r2SCAN+rVV10 gives spinel CdCr2Se4 (space group Fd-3m) a magnetic moment of 6.00 μB per formula unit.

HLE16 gives LiLa2RuO6 (space group C2/m) (remark: another spin order may be lower) a magnetic moment of 3.0 μB per formula unit.

r2SCAN meta-GGA predicts that C14 Co2Mg has a net magnetic moment of 3.2 μB/formula unit.

r2SCAN+rVV10 gives CuCr2Se4 (space group C2/m) a total spin moment per formula unit of 5.3 μB.

DFT (PBEsol) gives trigonal NiCo2Ru (space group P3m1, #156) (remark: another spin order may be lower) a total magnetic moment of 3.11 μB/formula unit.

r2SCAN+rVV10 predicts that orthorhombic Na2BaO6S (space group Cmc2_1, #36) has a net moment of 0.00 μB/formula unit.

AM05 gives La2CoSn (space group Pnma) a total spin moment per formula unit of 0.46 μB.

r2SCAN meta-GGA predicts that Sr2CePuN4 (space group P2/m) has a magnetic moment per formula unit of 0.00 μB.